Na2AgPO4 (I-42m) / PBEsol / elastic Debye temperature θD: 332.9 K
Au3VSSe3 (R3m) / PBEsol / elastic Debye temperature θD: 169.1 K
Cd2ZnC10N4O8H14Cl4 (P-1) / HSE06 / elastic Debye temperature θD: 261.3 K
CoNi2Al8 (P-1), on the lattice of CoNi2Sn8 / r2SCAN / elastic Debye temperature θD: 295.3 K
Ge3Sn3Pb2 (C2) / SevenNet-l3i5 (machine-learned potential) / elastic Debye temperature θD: 116.3 K
hafnium vanadium nitride Hf3V4N7 (C2/m), at the lattice parameters of Hf3Nb4N7 / PBEsol / elastic Debye temperature θD: 514.2 K
Cs2Ga2Br5Cl (P1) / PBEsol / elastic Debye temperature θD: 83.84 K
Mo4Mn5CrCo2 intermetallic (C2/m) / HSE06 / elastic Debye temperature θD: 502.6 K